Computed values

| Crystal | Symmetry | Case | Theory | Remark | Average DOS within approximately ±0.4 eV of the Fermi level [states/eV per atom] |
|---|---|---|---|---|---|
| Cd3SnF2 | Cmcm | at 1 GPa | LDA | - | 0.209 |
| AsMgPt$_5$ | P4/mmm, #123 | Sb-on-As substitution (SbAs), on 1 of 4 sublattice sites | WC | - | 0.453 |
| ScHfCu | I4mm | neutral Cu vacancy, 27-atom cell | r2SCAN+D3(BJ) | - | 1.131 |
| IrSiTi | P31m, #157 | neutral Si-site vacancy (VSi) (next to 6 Ir and 3 Ti), 27-atom supercell | rev-vdW-DF2 | doubtful: the average over energy may be far from the value at the Fermi level itself, and can even change the other way | 0.644 |